Simulation summary

hexagonal Mo$_{3}$Co$_{2}$Ni [P$\bar{6}$m2], with the lattice vectors of Mo$_{3}$Ru$_{2}$Ni; HSE06 (remark: doubtful); lowest Γ-point phonon frequency excluding acoustic modes (imaginary reported as negative) 30.18 cm^-1
tetragonal Cu$_{2}$Au$_{2}$Bi [P4/mbm]; r2SCAN; Drude plasma frequency 6.49 eV; rms Fermi velocity ⟨v_F²⟩^(1/2) 10.2 ×10⁵ m/s; figure of merit ρ$_{0λ}$ 12.5 ×10⁻¹⁶ Ω m²; plasma frequency along the direction where it is lowest 6.18 eV; maximum plasma energy ħω_p 6.63 eV; ρλ product along the best axis 12.4 ×10⁻¹⁶ Ω m²
In3Ga2P3As2 [Imm2]; MACE-MPA-0 (machine-learned potential); lowest Γ-point phonon frequency excluding acoustic modes (imaginary reported as negative) 52.73 cm^-1
rhombohedral Sc$_{4}$NiZnGa$_{2}$ [R$\bar{3}$m]; r2SCAN; occupation n_3d per Sc atom 1.9; DOS-weighted average of E − E$_{F}$ over occupied Sc 3d states -1.91 eV; occupation n_3d per Ni atom 8.9; DOS-weighted average of E − E$_{F}$ over occupied Ni 3d states -1.93 eV; occupation n_3d per Zn atom 9.9; DOS-weighted average of E − E$_{F}$ over occupied Zn 3d states -7.48 eV
YNi2Al5 [Immm]; r2SCAN; Fermi-level DOS projected onto Y 4d orbitals (per eV per Y atom) 0.43; Fermi-level DOS projected onto Ni 3d orbitals (per eV per Ni atom) 0.28; Fermi-level DOS projected onto Al 3p orbitals (per eV per Al atom) 0.19
(11$\bar{2}$0) rhombohedral ordered In$_{0.25}$Ga$_{0.75}$P$_{0.75}$As$_{0.25}$ surface [R3m], d$_{slab}$ = 9.9 Å; r2SCAN; E$_{vac}$ − E$_{CBM}$ 4.17 eV
a-O-Si-Ca-Mg (20 at.% Si, 10 at.% Ca and 10 at.% Mg, balance O), iron atom occupying a magnesium site, mean across sites; HSE06 (remark: this method missed its lab check; a learned potential made the glass; HSE06 spreads holes too much in silica; only 2 of 6 sites gave a value); vertical charge transition level above the VBM, charge +2 to +1 2.00 eV; energy separation from the vertical +2 → +1 level up to the conduction band edge 3.82 eV; vertical charge transition level above the VBM, charge 0 to -1 6.30 eV; energy separation from the vertical 0 → -1 level up to the conduction band edge -0.68 eV
tetragonal SrLu$_{2}$S$_{2}$H$_{4}$ [I4/mmm], uniaxially strained by +1% along [100], zero transverse strain; HSE06; lowest Γ-point phonon frequency excluding acoustic modes (imaginary reported as negative) 68.76 cm^-1
monoclinic Ta$_{2}$PdS$_{6}$ [C2/m], germanium atom occupying a sulfur lattice site (site 3 of 3), 1 out of 18; PBEsol+DMFT; largest local d moment surviving at long times in the paramagnet 0.000 Bohr magnetons; max. instantaneous d moment 0.855 Bohr magnetons
tetragonal LaYO$_{2}$Te [I4mm]; r2SCAN; largest electro-optic tensor element r$_{ij}$ 1.89 pm/V; maximum n³r 24.4 pm/V; highest n³r normalized by the relative permittivity in the field direction 1.61 pm/V
skutterudite PrRu4P12; revTPSS (remark: 4f moments left out); magnetic moment per atom 0.00 μ_B/atom
Sr2ZnAsN [P21/m]; HSE06; optical permittivity ε$_{opt}$ 7.13; real part of the refractive index 2.67; optical anisotropy Δn 0.424; R (below E$_{g}$) 0.207; optical polarizability 18.1 Å³ per formula unit